First-principles data

DFT-r2SCAN predicts that NiPdCu$_4$ [P4/mmm, #123] has a field gradient Vzz (Ni) of 0.18 ×10²¹ V/m², a field gradient's asymmetry (Ni) of 0.00, a quadrupole coupling size (Ni) of 0.719 MHz, a highest NQR line (Ni) of 0.360 MHz, a field gradient Vzz (Pd) of 3.23 ×10²¹ V/m² and a field gradient's asymmetry (Pd) of 0.00. DFT-HSE06 predicts that K6PaO6 [R-3] has a theoretical least direct gap of 0.77 eV. DFT-r2SCAN gives HoRuB$_2$ [Pnma, #62] a field gradient Vzz (Ru) of 6.38 ×10²¹ V/m², a field gradient's asymmetry (Ru) of 0.79, a quadrupole coupling size (Ru) of 70.9 MHz, a highest NQR line (Ru) of 19.4 MHz, a field gradient Vzz (B) of 0.31 ×10²¹ V/m² and a field gradient's asymmetry (B) of 0.81. PBE0 gives the Si–Sc complex ($\mathrm{Si_{Hf}}$–$\mathrm{Sc_{Hf}}$) in monoclinic hafnium oxide [P2$_1$/c, #14] (remark: the host may rearrange around Sc_Hf(+1)) a binding energy (positive if they attract) (Sc_Hf(+1) + Si_Hf(+1) → Sc_Hf–Si_Hf(+2)) of 0.43 eV. r2SCAN+rVV10 with HSE06 band edges gives trigonal platinum disulfide (0001) deposited on orthorhombic molybdenum trioxide (100) a valence offset (film less substrate) of 2.79 eV and a conduction offset (film less substrate) of 0.788 eV. r2SCAN+U predicts that Rb4NaPu3O12 [C2/m] has an electrons per atom (filled shells, O 2p) of 4.6 and a band centre from the valence band top (filled shells, O 2p) of -2.60 eV. DFT-r2SCAN predicts that Ba2Ag3GaAl4 [P-4m2] has an elastic constant (C11) of 99.2 GPa, an elastic constant (C12) of 25.3 GPa, an elastic constant (C13) of 45.8 GPa, an elastic constant (C33) of 71.4 GPa, an elastic constant (C44) of 30.6 GPa and an elastic constant (C66) of 17.9 GPa. DFT-PBEsol gives MnPtNi$_2$ [P4/mmm, #123] a density of 12.59 g/cm³, a mean distance to the nearest neighbour of 2.577 Å, a lattice constant a of 3.649 Å, a lattice constant c of 3.641 Å and a mean distance from the Ni site to its 12 nearest neighbours of 2.578 Å. r2SCAN shifted to the HSE06 gap gives AgPd(SO$_4$)$_2$ [C2/m, #12] a refractive index at long wavelengths of 2.56, an electronic permittivity of 6.53, a refractive index at 589 nm of 2.26, a birefringence at long wavelengths of 0.941, a birefringence at 589 nm of 0.216 and an onset of direct absorption at 1 per μm of 1.31 eV. HSE06+D3 predicts that C14H14Cl2HgN2O [P-1] (remark: doubtful) has an electron effective mass of 3.04 m_e. SevenNet-0 (machine-learned potential) predicts that Ti$_2$AgAl$_3$ [R$\bar{3}$m, #166] has a lowest optical phonon at the zone centre (negative if imaginary) of 54.72 cm⁻¹. DFT-r2SCAN gives AgAu$_2$Sc$_2$InO$_6$ [C2/m, #12] a shear modulus of 41 GPa and a Young's modulus of 113 GPa. MACE-MPA-0 (machine-learned potential) gives Mg$_4$Sc$_4$CoNi [Cmmm, #65] a transverse speed of sound in a polycrystal of 2.992 km/s and an elastic Debye temperature of 363.5 K. DFT-r2SCAN gives KMnHfS$_3$ [Cmcm, #63] a states at Fermi level with spin-orbit coupling of 0.21 per eV per atom and a cohesive energy with spin-orbit coupling of 4.66 eV/atom. DFT-r2SCAN gives VPd2 [Immm] a magnetic moment of 0.00 μB/atom. DFT-r2SCAN gives Sc3MgAl12 [P4/mmm] a unscreened plasma energy of free electrons of 5.35 eV, a least unscreened plasma energy over polarisations of 4.59 eV, a lowest plasmon of 15.38 eV, a sunlight absorbed by an opaque piece of 34 %, a daylight through a 10 nm film of 10 % and a width of hyperbolic range of 0.00 eV.